| Compound | Space group | Method | Result |
|---|---|---|---|
| Ca6SnN2Se | P4/mmm | DFT-r2SCAN | unit cell volume 224.5 Å³; number of atoms in the cell 10 |
| Lu3Al5O12 garnet | - | DFT-r2SCAN | unit cell volume 1690 Å³; number of formula units Z 8 |
| CsSrScI6 | P312 | DFT-r2SCAN | unit cell volume (9 atoms) 474.2 Å³ |
| Li2Ti3O6 | Cmc21 | r2SCAN+U | unit cell volume 457.2 Å³; number of formula units Z 4 |
| Ta5Nb | P2/m | PET-OMat-S (machine-learned potential) | unit cell volume (6 atoms) 109.6 Å³ |
| Hf2TaW3 | R-3m | DFT-r2SCAN | unit cell volume (hexagonal axes, 18 atoms) 333.9 Å³; volume per atom 18.55 Å³ |
| Al2Ti7O15 | C2/m | DFT-r2SCAN | unit cell volume 500.6 Å³; number of atoms in the cell 48; volume per atom 10.43 Å³ |
| Sr3Ca3Pb2O8 | R3m | DFT-r2SCAN | unit cell volume (hexagonal axes, 48 atoms) 773.8 Å³ |
| Ti3Si5Ge | C2 | HSE12 | unit cell volume (18 atoms) 253.3 Å³ |
| Al2VO4 | Pmmn | r2SCAN+U | unit cell volume 536.5 Å³; number of formula units Z 8 |
| VPtSi | F-43m | MACE-MPA-0 (machine-learned potential) | unit cell volume (Z = 4) 193.8 Å³; volume per atom 16.15 Å³ |
| Zr5FeZn4 | P4/mmm | PET-OMat-S (machine-learned potential) | unit cell volume 181.2 Å³; number of formula units Z 1; volume per atom 18.12 Å³ |
| CoFe | Cmmm | DFT-PBEsol | unit cell volume 43.51 Å³; number of formula units Z 2 |
| CrCo4Ga3 | P4/mmm | PET-OMat-S (machine-learned potential) | unit cell volume 95.20 Å³; number of formula units Z 1 |
| Ba2VS4 | P21/m | r2SCAN+rVV10 | unit cell volume (14 atoms) 377.9 Å³; volume per atom 26.99 Å³ |
| TiW2Al5 | P4/mmm | TPSS | unit cell volume 121.1 Å³; number of atoms in the cell 8; volume per atom 15.14 Å³ |